First-principles data

Compound & Symmetry & System & Functional & Remark & Result & observed \\
\hline
BaHS$_{2}$Sc & No. 123 & - & r2SCAN shifted to the HSE06 gap & - & refractive index at 589 nm (across c) 2.75; refractive index at 589 nm (along c) 2.30 & - \\
K$_{2}$ZnBr$_{4}$ (potassium zinc bromide) & No. 11 & - & r2SCAN+rVV10 & has imaginary modes & most imaginary phonon frequency -23 cm-1; highest phonon frequency 243 cm-1; highest longitudinal phonon frequency at gamma 243 cm-1 & - \\
MnTi2S4 & C2/m & - & HSE06 & - & theoretical band gap 0.71 eV & - \\
Sr-Mg-Sn compound Sr$_{3}$MgSn$_{3}$ & No. 12 & - & r2SCAN & - & resistivity times mean free path along worst axis 310 ×10⁻¹⁶ Ω m² & - \\
CaMg$_{2}$Bi$_{2}$ (0001) (P$\bar{3}$m1) on a BaSnO$_{3}$ (110) (Pm$\bar{3}$m) substrate & - & - & r2SCAN+rVV10 & - & work of separation 1.31 J/m²; shortest distance across 1.90 Å & - \\
BaCoCuO$_{5}$Y & No. 99 & evaluated at temperature T = 600 K & r2SCAN+U & - & cubic forces at classical thermal displacements percent of harmonic 28; four phonon percent of heat carrying phonons scattering 12; tunnelling percent of conductivity 18 & - \\
BaCaFeN$_{2}$ (barium calcium iron nitride) & No. 12 & (11$\bar{1}$) surface & r2SCAN & - & surface energy 0.65 J/m2 & - \\
Sc2GaO4 & C2/c & - & r2SCAN & - & volume 13.2 Å³/atom & - \\
Cu3Au-type Pt$_{3}$Ti & - & - & r2SCAN & - & theoretical band gap 0.00 eV & - \\
Rb2LiRuBr6 & C2/m & - & r2SCAN+rVV10 & - & field gradient Vzz (Rb) 1.77 ×10²¹ V/m²; field gradient's asymmetry (Rb) 0.28; quadrupole coupling size (Rb) 5.71 MHz; highest NQR line (Rb) 2.89 MHz; field gradient Vzz (Li) 0.017 ×10²¹ V/m²; field gradient's asymmetry (Li) 0.54 & - \\
Ta-Pt compound TaPt$_{2}$ & No. 63 & +0.75% [100] uniaxial strain & PBEsol & - & density of states within about 0.2 eV of the Fermi level 0.449 states/eV per atom; energy relative to the unstrained cell 1.079 meV/atom; uniaxial stress, positive in tension 2.764 GPa & - \\
P63mc ZnO(0001)A on F-43m GaN(111)B, fit 2 & - & - & r2SCAN+rVV10 with HSE06 band edges & - & valence offset (film less substrate) -1.29 eV; conduction offset (film less substrate) -1.77 eV & the interface of GaN with ZnO: valence band offset 0.8 eV (GaN's edge is the higher, (0001) face, after Ar+ sputtering, metallic Ga clusters present), conduction band offset 0.7 eV (GaN's edge is the higher, film, sputtered ZnO, XPS) \\